- Br₄CuGa in I4̄, No. 82: B1WC calculated band gap 3.3 eV
- LaSi₂Zn₂ in I4/mmm, No. 139: r2SCAN bulk modulus 88 GPa
- Ga₅Lu₃O₁₂ in Ia3̄d, No. 230: r2SCAN rms displacement along one axis at 298 K (Lu) 0.063 Å, rms displacement along one axis at 298 K (Ga) 0.061 Å, rms displacement along one axis at 298 K (O) 0.071 Å
- (001)-oriented LiNa₃O₇P₂ surface in C222₁, No. 20, outermost layer half a layer of Na, subsurface O, from the bulk band edges: r2SCAN surface ionization energy 6.3 eV
- ClHLu in R3̄m, No. 166, electrons: HSE06 with spin–orbit coupling Seebeck coefficient at 600 K (doping 1e+18 per cm³) -29 μV/K, Seebeck coefficient at 600 K (doping 1e+19 per cm³) -29 μV/K, Seebeck coefficient at 600 K (doping 1e+20 per cm³) -31 μV/K, Seebeck coefficient at 600 K (doping 1e+21 per cm³) -36 μV/K
- Ba6RhPt2 in Pnnm: r2SCAN bulk modulus 21 GPa
- Pb7Bi4Se13 in C2/m: vdW-DF-cx formation energy -0.5 eV per atom
- BaPtTeO6 in P312, holes: HSE06 with spin–orbit coupling (remark: The holes are so heavy that they may hop rather than move in bands, which the calculation assumes) Seebeck coefficient at 300 K (doping 1e+18 per cm³) 691 μV/K, Seebeck coefficient at 300 K (doping 1e+19 per cm³) 493 μV/K, Seebeck coefficient at 300 K (doping 1e+20 per cm³) 299 μV/K, Seebeck coefficient at 300 K (doping 1e+21 per cm³) 135 μV/K
- AcCrMoO₆ in P312, No. 149: r2SCAN+U electron density of states mass 1.5 m_e, effective density of conduction states at 300 K 4.7e+19 per cm³, distance to the next conduction band of its spin 0.20 eV, distance to the conduction bottom of the other spin 0.19 eV, hole mass 2.0 m_e, hole density of states mass 1.9 m_e
- olivine-type Mg₂S₄Si, substitutional P impurity at the Si site: r2SCAN with HSE06 band edges transition level above valence band (+1/-1) 2.60 eV, transition level below conduction band (+1/-1) 1.43 eV, transition level above valence band (-1/-3) 3.70 eV, transition level below conduction band (-1/-3) 0.32 eV
- GaNa₃P₄Sr₃ in P6₃mc, No. 186: r2SCAN+rVV10 shifted to the HSE06 gap refractive index at 589 nm (across c) 2.93, refractive index at 589 nm (along c) 2.96
- Sm3RuO7 in Amm2: r2SCAN elastic constant (C11) 276 GPa, elastic constant (C12) 130 GPa, elastic constant (C13) 69.4 GPa, elastic constant (C22) 292 GPa, elastic constant (C23) 104 GPa, elastic constant (C33) 119 GPa
- SrRh in R-3m: r2SCAN+rVV10 magnetic moment 0.0 μB per atom
- Cl₅Sb in P2₁/c, No. 14, at 4 GPa: rVV10 (remark: doubtful: two programs disagree under rVV10) hole mass (harmonic mean over directions) 2.488 m_e
- NaSmP2S6 in P21/c: r2SCAN-L lattice constant a 11.696 Å, lattice constant b 7.341 Å, lattice constant c 11.096 Å, cell angle β 111.86 degrees
- Ag₃Ba₆Zn in P2₁/m, No. 11: r2SCAN calculated band gap 0.0 eV